{"formula": "Lu2SiSe", "sg": "R-3m, rhombohedral", "xc": "PBEsol", "C13 [GPa]": 52.06, "C33 [GPa]": 128.6, "C44 [GPa]": 69.21, "Poisson's ratio ν_H in the Hill approximation": 0.246, "longitudinal acoustic velocity (polycrystalline average) [km/s]": 3.966, "transverse elastic wave velocity in the polycrystal [km/s]": 2.301}
{"formula": "Nb2CuC", "sg": "R-3m, rhombohedral", "xc": "PBEsol", "C13 [GPa]": 131.5, "C33 [GPa]": 244.7, "C44 [GPa]": 95.79, "Poisson's ratio ν_H in the Hill approximation": 0.290, "longitudinal acoustic velocity (polycrystalline average) [km/s]": 6.251, "transverse elastic wave velocity in the polycrystal [km/s]": 3.401}
{"formula": "Na2PbSnCl6", "sg": "R3, rhombohedral", "xc": "PBEsol", "C13 [GPa]": 16.41, "C33 [GPa]": 23.94, "C44 [GPa]": 8.38, "Poisson's ratio ν_H in the Hill approximation": 0.367, "longitudinal acoustic velocity (polycrystalline average) [km/s]": 2.865, "transverse elastic wave velocity in the polycrystal [km/s]": 1.313}
{"formula": "NbVPt2", "sg": "P4/mmm, tetragonal", "xc": "HSE06", "C13 [GPa]": 152.9, "C33 [GPa]": 485.6, "C44 [GPa]": 161.0, "Poisson's ratio ν_H in the Hill approximation": 0.271, "longitudinal acoustic velocity (polycrystalline average) [km/s]": 5.526, "transverse elastic wave velocity in the polycrystal [km/s]": 3.096}
{"formula": "LaTiNbO6", "sg": "P-31c, trigonal", "xc": "HSE06", "C13 [GPa]": 96.13, "C33 [GPa]": 179.7, "C44 [GPa]": 54.59, "Poisson's ratio ν_H in the Hill approximation": 0.327, "longitudinal acoustic velocity (polycrystalline average) [km/s]": 6.689, "transverse elastic wave velocity in the polycrystal [km/s]": 3.390}
{"formula": "LiAsN2", "sg": "I-42d, tetragonal", "xc": "PBEsol", "C13 [GPa]": 96.15, "C33 [GPa]": 143.6, "C44 [GPa]": 111.9, "Poisson's ratio ν_H in the Hill approximation": 0.248, "longitudinal acoustic velocity (polycrystalline average) [km/s]": 6.794, "transverse elastic wave velocity in the polycrystal [km/s]": 3.933}
{"formula": "MoNiGe", "sg": "P-6m2", "xc": "HSE06", "C13 [GPa]": 140.5, "C33 [GPa]": 382.1, "C44 [GPa]": 100.0, "Poisson's ratio ν_H in the Hill approximation": 0.348, "longitudinal acoustic velocity (polycrystalline average) [km/s]": 5.923, "transverse elastic wave velocity in the polycrystal [km/s]": 2.861}
{"formula": "Sc2ZrIn", "sg": "I4/mmm, tetragonal", "xc": "PBEsol", "C13 [GPa]": 57.75, "C33 [GPa]": 106.4, "C44 [GPa]": 43.36, "Poisson's ratio ν_H in the Hill approximation": 0.280, "longitudinal acoustic velocity (polycrystalline average) [km/s]": 4.821, "transverse elastic wave velocity in the polycrystal [km/s]": 2.664}
{"formula": "Sr2Li2MgO2Se2", "sg": "I4/mmm, tetragonal", "xc": "PBEsol", "C13 [GPa]": 28.25, "C33 [GPa]": 80.82, "C44 [GPa]": 43.54, "Poisson's ratio ν_H in the Hill approximation": 0.194, "longitudinal acoustic velocity (polycrystalline average) [km/s]": 5.332, "transverse elastic wave velocity in the polycrystal [km/s]": 3.287}
{"formula": "CaIn2PbCl6", "sg": "R3", "xc": "PBEsol", "C13 [GPa]": 17.29, "C33 [GPa]": 18.92, "C44 [GPa]": 8.78, "Poisson's ratio ν_H in the Hill approximation": 0.373, "longitudinal acoustic velocity (polycrystalline average) [km/s]": 2.787, "transverse elastic wave velocity in the polycrystal [km/s]": 1.255}
{"formula": "Ir2RhCu", "sg": "I-4m2", "xc": "PBEsol", "C13 [GPa]": 238.4, "C33 [GPa]": 460.3, "C44 [GPa]": 179.3, "polarization-averaged intraband plasma energy [eV]": 5.962, "basal-plane Drude plasma energy ħω_p [eV]": 6.813, "Drude plasma frequency for light polarized along c [eV]": 3.713}
{"formula": "Hf2WIn", "sg": "P4/mmm, tetragonal", "xc": "PBEsol", "C13 [GPa]": 110.6, "C33 [GPa]": 162.1, "C44 [GPa]": 85.37, "polarization-averaged intraband plasma energy [eV]": 4.112, "basal-plane Drude plasma energy ħω_p [eV]": 4.338, "Drude plasma frequency for light polarized along c [eV]": 3.615}
{"formula": "ScAl2Ga2N5", "sg": "R3m", "xc": "PBEsol", "C13 [GPa]": 89.69, "C33 [GPa]": 375.3, "C44 [GPa]": 37.23, "Poisson's ratio ν_H in the Hill approximation": 0.328, "longitudinal acoustic velocity (polycrystalline average) [km/s]": 7.859, "transverse elastic wave velocity in the polycrystal [km/s]": 3.975}
{"formula": "SrTe3", "sg": "P-421m, tetragonal", "xc": "AM05", "remark": "doubtful: this method may have relaxed the cell to another structure than the given one", "C13 [GPa]": 11.85, "C33 [GPa]": 77.18, "C44 [GPa]": 26.17}
{"formula": "LaMn2Ga2", "sg": "I4/mmm, tetragonal", "xc": "HSE06", "remark": "not the ground state", "C13 [GPa]": 48.65, "C33 [GPa]": 94.80, "C44 [GPa]": 54.82, "maximum spin magnetic moment on a single atom [Bohr magnetons]": 4.419, "Poisson's ratio ν_H in the Hill approximation": 0.227, "longitudinal acoustic velocity (polycrystalline average) [km/s]": 4.564}
{"formula": "Y2SnS", "sg": "R-3m", "xc": "PBEsol", "C13 [GPa]": 73.09, "C33 [GPa]": 117.7, "C44 [GPa]": 48.38, "Poisson's ratio ν_H in the Hill approximation": 0.358, "longitudinal acoustic velocity (polycrystalline average) [km/s]": 4.426, "transverse elastic wave velocity in the polycrystal [km/s]": 2.083}